DFT results

Crystal  Space group  Case  Functional  Outward displacement of the outermost Mn atoms relative to the slab centre [angstrom]
Cu2MnTi3S8  R-3m  (0001) surface, ending in half a plane of Mn over Cu  r2SCAN  -0.49